* Y5AsSe4 (space group Immm): r2SCAN+rVV10 volume of the unit cell 475.6 Å³, number of formula units Z 2, volume per atom 23.78 Å³
* Cu₆MnGe₂ (space group C2/m): DFT-r2SCAN volume of the unit cell (Z = 2) 241.6 Å³
* TaTl₂KSe₄ (space group I4̄2m): r2SCAN+rVV10 volume of the unit cell (Z = 2) 491.4 Å³, volume per atom 30.71 Å³
* CdSiN₂ (space group I4̄2d): PET-MAD-S 1.6+D3(BJ) (machine-learned potential) volume of the unit cell (Z = 4) 186.1 Å³
* Cd₃Mg₃S₄Se₂ (space group Cm): SevenNet-l3i5+D3(BJ) (machine-learned potential) volume of the unit cell 471.1 Å³, number of atoms in the cell 24
* YBaO₂Cl (space group P4mm): DFT-PBEsol volume of the unit cell 112.1 Å³, number of formula units Z 1
* VZnO₂S (space group P4/mmm): MACE-MPA-0 (machine-learned potential) volume of the unit cell (Z = 1) 73.76 Å³
* FeOCl (space group P3̄m1): r2SCAN+rVV10 volume of the unit cell 95.76 Å³, number of formula units Z 2
* delta-HfN: DFT-PBE volume of the unit cell 94.20 Å³, number of atoms in the cell 8
* Lu₆B₄O₂₂C₄ (space group P2₁/c): DFT-r2SCAN volume of the unit cell 888.5 Å³, number of atoms in the cell 72
* NiCoFe (space group Imm2): BLYP volume of the unit cell 69.71 Å³, number of formula units Z 2
* AuRb₅O₂Te (space group P4/mmm): DFT-r2SCAN volume of the unit cell (Z = 1) 306.4 Å³